{"compound": "B2 C1 I5 La4", "space_group": "#12", "method": "HSE06", "computed E_g [eV]": 0.00}
{"compound": "Ga4 Sb2 Se1 Sn1", "space_group": "#121", "system": "H interstitial defect", "method": "r2SCAN+rVV10 with HSE06 band edges", "remark": "further charges may be stable", "trap level E_t − E_v (+/-) [eV]": 0.60, "trap depth E_c − E_t (+/-) [eV]": 0.07}